Simulation summary

| compound | space group | functional | result | experiment |
|---|---|---|---|---|
| C12H18O2 | P-1 | r2SCAN+rVV10 shifted to the HSE06 gap | refractive index at long wavelengths 1.63; electronic permittivity 2.67; refractive index at 589 nm 1.65; birefringence at long wavelengths 0.073; birefringence at 589 nm 0.077; Abbe number 63 | - |
| C4H6CoN14 | P-1 | r2SCAN+rVV10 shifted to the HSE06 gap | refractive index at long wavelengths 1.81; electronic permittivity 3.26; refractive index at 589 nm 1.85; birefringence at long wavelengths 0.301; birefringence at 589 nm 0.341; Abbe number 26 | - |
| MgNdCsTe3 | Cmcm | r2SCAN+rVV10 shifted to the HSE06 gap | refractive index at long wavelengths 2.42; electronic permittivity 5.87; refractive index at 589 nm 2.70; birefringence at long wavelengths 0.139; birefringence at 589 nm 0.300; onset of direct absorption at 1 per μm 2.41 eV | - |
| PbLiRbBr4 | P2_1/m | r2SCAN+rVV10 shifted to the HSE06 gap | refractive index at long wavelengths 1.94; electronic permittivity 3.77; refractive index at 589 nm 2.01; birefringence at long wavelengths 0.087; birefringence at 589 nm 0.095; Abbe number 20 | - |
| RaZr(PO4)2 | C2/m | r2SCAN shifted to the HSE06 gap | refractive index at long wavelengths 1.67; electronic permittivity 2.80; refractive index at 589 nm 1.69; birefringence at long wavelengths 0.038; birefringence at 589 nm 0.041; Abbe number 54 | - |
| GdCrON | Pca21 | r2SCAN shifted to the HSE06 gap | refractive index at long wavelengths 3.05; electronic permittivity 9.29; refractive index at 589 nm 4.34; birefringence at long wavelengths 0.392; birefringence at 589 nm 1.116; onset of direct absorption at 1 per μm 1.79 eV | - |
| Ga2BiS4 | P4/nnc | r2SCAN shifted to the HSE06 gap | refractive index at long wavelengths 2.58; electronic permittivity 6.65; refractive index at 589 nm 2.78; birefringence at long wavelengths 0.016; birefringence at 589 nm 0.009; Abbe number 9.9 | - |
| HfNaKS3 | C2/m | r2SCAN shifted to the HSE06 gap | refractive index at long wavelengths 2.27; electronic permittivity 5.14; refractive index at 589 nm 2.41; birefringence at long wavelengths 0.101; birefringence at 589 nm 0.142; Abbe number 12 | - |
| InZnLaSe3 | Cmcm | r2SCAN+rVV10 shifted to the HSE06 gap | refractive index at long wavelengths 2.74; electronic permittivity 7.49; refractive index at 589 nm 3.09; birefringence at long wavelengths 0.132; birefringence at 589 nm 0.255; onset of direct absorption at 1 per μm 2.17 eV | - |
| Cs5Br4F | I4 | r2SCAN+rVV10 shifted to the HSE06 gap | refractive index at long wavelengths 1.62; electronic permittivity 2.62; refractive index at 589 nm 1.64; birefringence at long wavelengths 0.001; birefringence at 589 nm 0.000; Abbe number 40 | - |
| Na2LiMgH5 | Cmc21 | r2SCAN shifted to the HSE06 gap | refractive index at long wavelengths 1.75; electronic permittivity 3.05; refractive index at 589 nm 1.80; birefringence at long wavelengths 0.012; birefringence at 589 nm 0.016; Abbe number 19 | - |
| HfPtNiO6 | P4_2nm | r2SCAN+U shifted to the HSE06 gap | refractive index at long wavelengths 4.75; electronic permittivity 22.6; refractive index at 589 nm 1.49; birefringence at long wavelengths 0.537; birefringence at 589 nm 0.255; onset of direct absorption at 1 per μm 0.71 eV | - |
| ZnSe | R3m | r2SCAN shifted to the HSE06 gap | refractive index at long wavelengths 2.46; electronic permittivity 6.04; refractive index at 589 nm 2.62; birefringence at long wavelengths 0.005; birefringence at 589 nm 0.004; onset of direct absorption at 1 per μm 2.47 eV | ZnSe (F-43m): refractive index = 2.4 (at 2500 nm); ZnSe (zinc blende, F-43m): electronic permittivity = 5.75 |
| V3ZrBa4O12 | C2 | r2SCAN+U shifted to the HSE06 gap | refractive index at long wavelengths 2.18; electronic permittivity 4.75; refractive index at 589 nm 2.29; birefringence at long wavelengths 0.125; birefringence at 589 nm 0.189; onset of direct absorption at 1 per μm 2.58 eV | - |
| Ag2Na3KSb2 | Pm | r2SCAN+rVV10 shifted to the HSE06 gap | refractive index at long wavelengths 3.08; electronic permittivity 9.48; refractive index at 589 nm 3.89; birefringence at long wavelengths 0.658; birefringence at 589 nm 1.781; onset of direct absorption at 1 per μm 1.53 eV | - |
| CH6O8P2Pu | P2_1/c | r2SCAN+rVV10 shifted to the HSE06 gap | refractive index at long wavelengths 1.76; electronic permittivity 3.11; refractive index at 589 nm 1.80; birefringence at long wavelengths 0.026; birefringence at 589 nm 0.033; Abbe number 28 | - |